Computed values

* NiAl2O4 in Imma: r2SCAN+U net moment 0.00 μB/atom
* calcium zinc oxide (Ca3ZnO4) in P4/mmm: r2SCANh net moment 0.00 μB/atom
* Ta-V-Mn compound TaVMn2 in Fm-3m: r2SCAN net moment 0.00 μB/atom
* hcp Y: LAK net moment 0.74 μB/atom
* Li3Sc3USe8 in R-3m: r2SCAN net moment 0.00 μB/atom
* Y12Co6Sb in Im-3: r2SCAN net moment 0.06 μB/atom
* Mn3B7O13F in R3c: r2SCAN+U net moment 0.00 μB/atom
* BaCaAlO3Cl in P4/nmm: r2SCAN net moment 0.00 μB/atom
* iron boride (FeB) in Pnma: PBEsol net moment 0.56 μB/atom; vs observed: saturation moment per atom 0.56 μB (FeB type, bulk magnetic measurements)
* Ir-Ni compound IrNi5 in Cmmm, biaxially strained by -2.25% in the (010) plane: HSE06 (remark: doubtful: the cell isn't fully relaxed) net moment 0.91 μB/atom
* ruthenium cobalt silicide (RuCoSi) in P4/nmm, +3% (001) biaxial strain, out-of-plane dimension fixed: r2SCAN net moment 0.56 μB/atom
* Cu(SO2)2(PF6)2 in Fdd2: r2SCAN net moment 0.05 μB/atom